Simulation summary

## CaAg6Al2 intermetallic [P4/mmm]
r²SCAN results
rigidity modulus: 24 GPa
modulus of elasticity: 65 GPa

## magnesium cadmium beryllium sulfide MgCdBe2S4 [P21]
r²SCAN results
rigidity modulus: 35 GPa
modulus of elasticity: 91 GPa

## TaNb14Pt intermetallic [Cmmm]
r²SCAN results
rigidity modulus: 40.8 GPa
modulus of elasticity: 114 GPa
Poisson coefficient: 0.40
ρ: 9.81 g/cc
B: 185 GPa
universal anisotropy index A^U: 0.89

## Sc4IrZn2Al intermetallic [R-3m]
r²SCAN results
rigidity modulus: 50.4 GPa
modulus of elasticity: 129 GPa
Poisson coefficient: 0.28
ρ: 6.07 g/cc
B: 99.5 GPa
universal anisotropy index A^U: 1.4

## magnesium hafnium oxide Mg2HfO4 [Fd-3m]
r²SCAN results
rigidity modulus: 71.0 GPa
modulus of elasticity: 185 GPa
Poisson coefficient: 0.30
ρ: 6.07 g/cc
B: 157 GPa
universal anisotropy index A^U: 0.65

## ZrNb4Mo intermetallic [C2/m]
r²SCAN results
rigidity modulus: 31.5 GPa
modulus of elasticity: 89.0 GPa
Poisson coefficient: 0.41
ρ: 8.46 g/cc
B: 164 GPa
universal anisotropy index A^U: 3.5

## Zr2GaSb3 [P-4m2]
r²SCAN results
rigidity modulus: 67.4 GPa
modulus of elasticity: 164 GPa
Poisson coefficient: 0.22
ρ: 7.57 g/cc
B: 97.4 GPa
universal anisotropy index A^U: 0.20

## lithium uranium oxide LiU3O8 [Amm2]
r²SCAN results
rigidity modulus: 58 GPa
modulus of elasticity: 156 GPa